- pyrite-type GeN2, Si_N: HSE06 transition level above valence band (+2/+1) 0.09 eV, transition level below conduction band (+2/+1) 3.76 eV, transition level above valence band (+1/0) 0.66 eV, transition level below conduction band (+1/0) 3.20 eV, transition level above valence band (0/-1) 0.93 eV, transition level below conduction band (0/-1) 2.93 eV
- ScPt6Sn [P4/mmm]: r2SCAN states at Fermi level with spin-orbit coupling 0.48 per eV per atom
- CrCo2Os [Cmcm]: r2SCAN interband ε2 (0.5 eV) 78, interband ε2 (0.75 eV) 56, interband ε2 (1 eV) 54, interband ε2 (1.25 eV) 42, interband ε2 (1.5 eV) 46, interband ε2 (2 eV) 54
- tetragonal Ba2SnO4 (001) with an α2-Ti3Al (0001) overlayer: r2SCAN+rVV10 (remark: this method failed a lab check: work of separation) work of separation 1.91 J/m²
- Ba2Pt4In3 [Cmce]: r2SCAN states at the Fermi level per eV per atom of its element (Ba 5d) 0.36, states at the Fermi level per eV per atom of its element (Pt 5d) 0.23, states at the Fermi level per eV per atom of its element (In 5s) 0.072, states at the Fermi level per eV per atom of its element (In 5p) 0.40
- Sr2BiF2 (101) [I4/mmm], 7.8 Å thick: HSE06 density of states within about 0.2 eV of the Fermi level 0.233 states/eV per atom
- AgBiVO5 [C2/c]: r2SCAN density 6.18 g/cm³
- PbAc3Ga5O14 [P321], at 300 kelvin: r2SCAN frequency below which heat is carried (50%) 52 cm-1, frequency below which heat is carried (90%) 274 cm-1
- CuAgAu4 [Cmmm]: r2SCAN colour CIELAB (L*) 85, colour CIELAB (a*) 5, colour CIELAB (b*) 11, colour CIELAB (C*) 12
- TlBr2I [P63/mmc]: MVS electron effective mass 1.02 m_e
- A-site-ordered perovskite AgCu3V4O12: r2SCAN mean Bader charge (Ag) 0.77 e, mean Bader charge (Cu) 1.16 e, mean Bader charge (V) 2.25 e, mean Bader charge (O) -1.10 e
- Y2RhIrAl4 [Amm2]: r2SCAN states at the Fermi level 0.61 per eV per atom
- MgTl2S4 [R-3m]: BEEF-vdW lowest optical phonon at the zone centre (negative if imaginary) 19.87 cm⁻¹
- B4 MgS: r2SCAN elastic constant (C11) 90.6 GPa, elastic constant (C12) 49.6 GPa, elastic constant (C13) 42.6 GPa, elastic constant (C33) 87.4 GPa, elastic constant (C44) 20.0 GPa
- lonsdaleite Ge, Ga_Ge: r2SCAN with HSE06 band edges transition level above valence band (0/-1) 0.02 eV, transition level below conduction band (0/-1) 0.37 eV [experimental value: Ge (diamond, Fd-3m): defect level above the valence band = 0.011 eV (for Ga, acceptor), defect level above the valence band = 0.0108 eV (for Ga, acceptor)]
- La8Ga2Si [C2/m]: r2SCAN field gradient Vzz (Ga) -2.85 ×10²¹ V/m², field gradient's asymmetry (Ga) 0.18, quadrupole coupling size (Ga) 11.8 MHz, highest NQR line (Ga) 5.91 MHz, field gradient Vzz (Si) 1.75 ×10²¹ V/m², field gradient's asymmetry (Si) 0.06